* Li4Ag2ZnSn in R3m: GGA-PBEsol unit cell volume (hexagonal axes, Z = 3) 383.3 Å³
* GdMgBO4 in P21/c: r²SCAN unit-cell volume 312.2 Å³, number of atoms in the cell 28, volume per atom 11.15 Å³
* CsHgAlCl6 in P312: PET-OMat-S (machine-learned potential) unit cell volume (9 atoms) 300.2 Å³, volume per atom 33.35 Å³
* Au4AgSn in C2/m: GGA-PBEsol conventional cell volume (12 atoms) 213.9 Å³, volume per atom 17.83 Å³
* MnTi2Cl6 in C2/c: r2SCAN+U volume of the unit cell (Z = 4) 873.7 Å³, volume per atom 24.27 Å³
* 2H-aluminum monophosphide: r²SCAN unit cell volume 81.97 Å³, number of atoms in the cell 4
* VWCN in R3m: MACE-MPA-0 (machine-learned potential) cell volume (hexagonal axes, 12 atoms) 113.8 Å³
* Pb6STe5 in P-3m1: MACE-MPA-0 (machine-learned potential) unit cell volume 407.9 Å³, number of atoms in the cell 12
* strontium superoxide in C2/c: OFR2 conventional cell volume 243.6 Å³, number of atoms in the cell 20
* Sr2CuSeO6 in I4/m: r²SCAN volume of the conventional unit cell 234.4 Å³, number of formula units Z 2
* PaRu in Cmcm: GGA-PBE cell volume 166.3 Å³, number of atoms in the cell 8
* Mg3PtZn3Ge2 in P-62m: LDA unit-cell volume 147.5 Å³, number of atoms in the cell 9